Simulation summary

Crystal	Symmetry	Case	Functional	Result	experiment
BeZnSi2P4	I-4, tetragonal	O_P	r²SCAN with HSE06 band edges	E_ZPL (hole capture, initial charge 0) 1.39 eV; relaxation energy for hole capture in charge state 0 1.07 eV; average phonon energy for hole capture in charge state 0 23 meV; lower bound to the Huang-Rhys S factor for hole capture at a centre in charge state 0 46.4; classical activation barrier to radiationless hole capture at a centre of charge 0 0.02 eV	-
YAgTe2	P-421m	-	r²SCAN+rVV10	E_hull 2 meV per atom; cohesive energy (E_coh) 4.21 eV per atom; density 6.40 g/cm^3; ΔHf (incl. SOC) -1.073 eV per atom	density 6.45 g/cm³ (tetragonal, AgGdTe2 type, X-ray)